Within r2SCAN+U, Sr<sub>2</sub>NiHfO<sub>6</sub> [Fm-3m] is found to have an atomic volume of 12.0 Å³ per atom. Ti3NbC2 [R-3m] was studied in MACE-MPA-0 (machine-learned potential), where its atomic volume equals 13.5 Å³ per atom. Hf3NiPt2 [Pnma] was studied in DFT-r2SCAN, where its atomic volume equals 17.8 Å³ per atom. Within DFT-PBEsol, Mo<sub>2</sub>CrSi<sub>6</sub> [C222] is found to have an atomic volume of 12.8 Å³ per atom. Within DFT-r2SCAN, CaDyScSe<sub>4</sub> [Pnma] is found to have an atomic volume of 25.4 Å³ per atom. Within PET-OMat-S (machine-learned potential), Ta<sub>3</sub>CuAl<sub>2</sub> [P2/m] is found to have an atomic volume of 16.2 Å³ per atom. Within optB88-vdW, TiRh5 [Cmmm] is found to have an atomic volume of 14.3 Å³ per atom. Within DFT-r2SCAN, LaMnAgSi<sub>2</sub> [I-4m2] is found to have an atomic volume of 19.3 Å³ per atom. Sr<sub>2</sub>InZrS<sub>5</sub> [Cmc2<sub>1</sub>] was studied in DFT-r2SCAN, where its atomic volume equals 23.6 Å³ per atom. La<sub>2</sub>O<sub>2</sub>(O<sub>2</sub>) [P2<sub>1</sub>/m] (without spin polarization) was studied in r2SCAN0, where its atomic volume equals 16.0 Å³ per atom. Sm<sub>3</sub>Cu<sub>4</sub>Sn<sub>4</sub> [Immm] was studied in DFT-r2SCAN, where its atomic volume equals 21.2 Å³ per atom. Within DFT-r2SCAN, NiCu<sub>7</sub>Zn<sub>4</sub> [P-1] is found to have an atomic volume of 12.0 Å³ per atom.